## tetragonal AlCuGeSe₄ (I-4, No. 82)
r2SCAN+rVV10 results
computed band gap: 1.33 eV
experiment: AlCuGeSe4 (tetragonal): band gap = 2.34 eV